RhIr [P3̄m1] / r²SCAN / density of states within about 0.2 eV of the Fermi level 1.383 states/eV per atom / mean Fermi velocity 4.430 10⁵ m/s / Drude plasma energy (mean over directions) 8.529 eV / Drude plasma energy (in the basal plane) 8.012 eV / Drude plasma energy (along c) 9.480 eV / resistivity times mean free path, ρλ (mean over directions) 3.859 10⁻¹⁶ Ω m²
K₆Si₂O₇ [P2₁/c], silicon vacancy defect (VSi) / r²SCAN with HSE06 band edges / transition level above valence band (+2/+1) 0.04 eV / transition level below conduction band (+2/+1) 5.21 eV / transition level above valence band (+1/0) 1.44 eV / transition level below conduction band (+1/0) 3.81 eV / transition level above valence band (0/-1) 3.01 eV / transition level below conduction band (0/-1) 2.25 eV
Rb₆O₂BrCl [Cmmm] / r²SCAN with spin–orbit coupling / valence spin splitting 0.00 meV / valence spin splitting coefficient α 0.00 eV Å / conduction spin splitting 0.00 meV / conduction spin splitting coefficient α 0.00 eV Å
Sr2GeN2 [Cmce] / r²SCAN / field gradient Vzz (Ge) 19.8 ×10²¹ V/m² / field gradient's asymmetry (Ge) 0.28 / quadrupole coupling size (Ge) 94.0 MHz / highest NQR line (Ge) 15.6 MHz
Sr(SCN)2 [C2/c], interstitial S / HSE06 / transition level above valence band (+2/+1) 0.49 eV / transition level below conduction band (+2/+1) 4.52 eV / transition level above valence band (+1/0) 0.55 eV / transition level below conduction band (+1/0) 4.46 eV / transition level above valence band (0/-1) 3.41 eV / transition level below conduction band (0/-1) 1.60 eV
Zr₃Se₄ [P6₃/m] / r²SCAN+rVV10 / states at the Fermi level per eV per atom of its element (Zr 4d) 0.44 / states at the Fermi level per eV per atom of its element (Se 4p) 0.042
VMn2Si6 [C222] / r²SCAN / plasma frequency 0.78 eV / rms Fermi velocity 1.92 ×10⁵ m/s / resistivity times mean free path 161 ×10⁻¹⁶ Ω m² / lowest plasma frequency 0.60 eV / highest plasma frequency 0.96 eV / resistivity times mean free path along best axis 117 ×10⁻¹⁶ Ω m²
orthorhombic stannous sulfide [Pnma] / HSE06 with spin–orbit coupling / undoped carriers of each sign (600 K) 5.7e+14 per cm³ / undoped carriers of each sign (900 K) 4.8e+16 per cm³
Ti₂Co₂Sn [R3̄m] / r²SCAN / bulk modulus 137 GPa
Rb2P3 [Fmmm] / r²SCAN+rVV10 / gap slope with pressure -26.7 meV/GPa / calculated gap slope with log volume 0.51 eV / calculated least direct gap slope with log volume 0.51 eV / hydrostatic bulk modulus 19.2 GPa
MoRuP [P6̄2m] / r²SCAN / Curie Weiss temperature 46 K
LiGa2NbO6 [C2/c] / r²SCAN / quadrupole coupling size (Ga) 12.7 MHz / highest NQR line (Ga) 6.36 MHz / field gradient Vzz (Nb) -13.6 ×10²¹ V/m² / field gradient's asymmetry (Nb) 0.22 / quadrupole coupling size (Nb) 105 MHz / highest NQR line (Nb) 17.5 MHz
FeTiSbO₆ [P3̄1c] / r²SCAN+U / field gradient Vzz (Fe) 0.012 ×10²¹ V/m² / field gradient's asymmetry (Fe) 0.00 / field gradient Vzz (Ti) 2.18 ×10²¹ V/m² / field gradient's asymmetry (Ti) 0.00 / quadrupole coupling size (Ti) 13.0 MHz / highest NQR line (Ti) 2.79 MHz
diantimony triselenide [P2₁/m] / r²SCAN / lowest optical phonon at the zone centre (negative if imaginary) -39.41 cm⁻¹
CsCe₂Br₇ [Pnma] / r²SCAN+U / net magnetic moment 0.20 μB per atom
GdInI [P3̄m1] / r²SCAN+rVV10 / hole mass (in the ab plane) 0.76 m_e / hole mass (along c) 1.2 m_e